Computed values

1. monoclinic La2 Pt1 Zn2 in C2/m: r2SCAN La 5d partial density of states at the Fermi level per eV per La atom 1.26, La 4f partial density of states at the Fermi level per eV per La atom 0.14, Pt 5d partial density of states at the Fermi level per eV per Pt atom 0.16, Zn 3d partial density of states at the Fermi level per eV per Zn atom 0.010
2. tetragonal Am2 Ba1 S5 Zn1 in I4/mcm: r2SCAN Ba 5d partial density of states at the Fermi level per eV per Ba atom 0.043, Zn 3d partial density of states at the Fermi level per eV per Zn atom 0.013, Am 6d partial density of states at the Fermi level per eV per Am atom 0.057, Am 5f partial density of states at the Fermi level per eV per Am atom 1.88, S 3p partial density of states at the Fermi level per eV per S atom 0.31